{"compound": "hexagonal RbBC", "space_group": "P63/mmc", "method": "HSE06 hybrid DFT", "unit-cell volume (Z = 2) [Å³]": 76.09}
{"compound": "monoclinic Cs2UO2Br4", "space_group": "C2/m", "method": "r2SCAN meta-GGA", "unit-cell volume [Å³]": 605.2, "number of atoms in the cell": 18, "volume per atom [Å³]": 33.62}
{"compound": "tetragonal Ca3CuAg2", "space_group": "P4/mmm", "method": "PET-MAD-S 1.6 (machine-learned potential)", "unit-cell volume [Å³]": 143.5, "number of formula units Z": 1}
{"compound": "CuCF6", "space_group": "P21", "method": "r2SCAN+rVV10", "unit-cell volume [Å³]": 944.0, "number of formula units Z": 10}
{"compound": "hexagonal BaZrIr6Si4", "space_group": "P6/mmm", "method": "DFT (PBE)", "unit-cell volume (Z = 1) [Å³]": 201.7, "volume per atom [Å³]": 16.81}
{"compound": "orthorhombic CoPdNiSi6", "space_group": "Imm2", "method": "r2SCAN meta-GGA", "unit-cell volume [Å³]": 245.5, "number of formula units Z": 2, "volume per atom [Å³]": 13.64}
{"compound": "tetragonal La3YSc4Pt8", "space_group": "I4/mmm", "method": "DFT (PBEsol)", "unit-cell volume (Z = 2) [Å³]": 636.0}
{"compound": "tetragonal C2CdN2", "space_group": "P42/mnm", "method": "MACE-MPA-0+D3(BJ) (machine-learned potential)", "unit-cell volume [Å³]": 189.9, "number of atoms in the cell": 10}